Sm$_{2}$Rh$_{6}$BC [Fm$\bar{3}$m, No. 225] | PBEsol+DMFT | Sommerfeld coefficient γ: 18.47 mJ/(mol K²)